Formula & Space group & Functional & Result \\
\hline
Ba2WMoO6 (barium tungsten molybdenum oxide) & Fm-3m & r²SCAN & volume of the unit cell 540.0 Å³; number of formula units Z 4 \\
Cl1 O4 Sb2 Yb1 & P4/mmm & r²SCAN & unit cell volume (Z = 1) 121.8 Å³ \\
Ca2MgS3 & P-3m1 & SevenNet-0 (machine-learned potential) & unit cell volume (Z = 1) 128.6 Å³; volume per atom 21.43 Å³ \\
K4HgP2 (potassium mercury phosphide) & R-3m & GGA-PBEsol & unit cell volume (hexagonal axes) 732.9 Å³; number of formula units Z 3; volume per atom 34.90 Å³ \\
YNi2B2 (yttrium nickel boride) & Fddd & LDA & unit-cell volume (Z = 8) 466.3 Å³ \\
MnCoIn intermetallic & I4mm & HSE & volume of the unit cell (6 atoms) 96.77 Å³; volume per atom 16.13 Å³ \\
Ta3S2 (tantalum sulfide) & Aem2 & r²SCAN+rVV10 & cell volume 724.8 Å³; number of formula units Z 8 \\
Ge1 Na1 Sb1 & R3m & r²SCAN & unit cell volume (hexagonal axes) 249.7 Å³; number of formula units Z 3 \\
YNiCuSn2 intermetallic & I-4m2 & r²SCAN & unit-cell volume 199.6 Å³; number of formula units Z 2 \\
Hg2 O7 Sb2 & Fd-3m & r²SCAN & unit cell volume (88 atoms) 1124 Å³ \\
AgGaSSe & R3m & r²SCAN+D3(BJ) & cell volume (hexagonal axes) 566.2 Å³; number of formula units Z 6 \\
Li2SrSe2 (lithium strontium selenide) & P-3m1 & r²SCAN & conventional cell volume (5 atoms) 116.8 Å³ \\